PdNi3 (Fm-3m) / r2SCAN meta-GGA (remark: another spin order may be lower) / total spin moment 2.42 μB per formula unit
BiY3S6 (P2_1/m) / r2SCAN meta-GGA / total spin moment 0.00 μB per formula unit
SnCo2Fe2 (R-3m) / PBEsol+SOC (remark: another spin order may be lower) / total spin moment 7.84 μB per formula unit
MoScB4 (Pbam) / r2SCAN meta-GGA / total spin moment 0.00 μB per formula unit
Fe2KF7 (I4/mmm) / DFT (PBE) / total spin moment 0.00 μB per formula unit
CsC6 (P6/mmm) / r2SCAN meta-GGA / total spin moment 0.00 μB per formula unit
GaHf3C2 (P6_3/mmc) / r2SCAN meta-GGA / total spin moment 0.00 μB per formula unit
MnCa2I6 (R-3) / SCAN (remark: other calculations of this phase find no net moment) / total spin moment 5.00 μB per formula unit
LaMgPt (P-62m) / r2SCAN meta-GGA / total spin moment 0.00 μB per formula unit
Ti2MoIr3Ga3 (R-3c) / DFT (PBE) / total spin moment 0.00 μB per formula unit
AcNaN2H2 (C2/m) / PBE0 / total spin moment 0.00 μB per formula unit
TmSiO (R-3m) / r2SCAN meta-GGA (remark: 4f moments left out) / total spin moment 0.00 μB per formula unit